DFT results

According to r2SCAN, CoPtZnZr in No. 216 has a logarithmic derivative of the magnetic moment with respect to volume of 0.89 and a bulk modulus −V(∂P/∂V) of 165 GPa. At the r2SCAN level, AgHfInPd in No. 216 shows an ε′(633 nm) of -2.8 and an imaginary part of the relative permittivity at 633 nm of 13. At the r²SCAN+U level, VOF (vanadium(III) oxyfluoride) in No. 31 shows a ∂Eg/∂p of -10.1 meV/GPa, a computed ∂Eg/∂(ln V) of 1.66 eV, a computed dE_g^dir/d ln V of 1.58 eV, a logarithmic derivative of the magnetic moment with respect to volume of 0.15 and a bulk modulus −V(∂P/∂V) of 166 GPa. At the r2SCAN level, HfInZnZr in No. 139 (under 10 GPa) shows an a-axis lattice constant of 4.213 Å, a cell length c of 16.49 Å, a density ρ of 10.21 g/cm³, an average nearest-neighbour interatomic distance of 2.853 Å, a minimum first-shell distance around In of 2.979 Å and a distance from indium to the furthest atom in its first coordination sphere of 3.103 Å.